Calculated properties

compound  functional  result
P6_3/mmc Ho(0001) deposited on Cmc2_1 HfGeTe4(010)  r2SCAN+rVV10  shortest film–substrate distance 2.79 angstrom; interface dipole barrier -0.80 eV
Pm-3m Pd3Sn(111) deposited on P6_3mc AlN(11-20)  r2SCAN+rVV10  shortest film–substrate distance 2.19 angstrom; interface dipole barrier 0.55 eV
Pm-3m ScRh3(110) deposited on P4_2/mnm SnO2(110)  r2SCAN+rVV10  shortest film–substrate distance 2.03 angstrom; interface dipole barrier -2.13 eV
P-6m2 WN(10-12) deposited on Imma SiB3(100)  r2SCAN+rVV10  shortest film–substrate distance 2.09 angstrom; interface dipole barrier -0.54 eV
Fm-3m HoS(100) deposited on P4_2/mnm TaO2(110)  r2SCAN+rVV10  shortest film–substrate distance 2.14 angstrom; work function of the film minus that of the substrate -1.11 eV
Cmmm Nb5B6(010) deposited on Pm-3m CsBr(110)  r2SCAN+rVV10  shortest film–substrate distance 2.86 angstrom; interface dipole barrier 2.96 eV
Fm-3m Pt(111) on Pnma SrCaSn(100), fit 2  r2SCAN+rVV10  shortest film–substrate distance 2.62 angstrom; interface dipole barrier 3.76 eV
I4/mcm Ta2B(101) on F-43m BAs(110)  r2SCAN+rVV10  shortest film–substrate distance 1.81 angstrom; interface dipole barrier -1.19 eV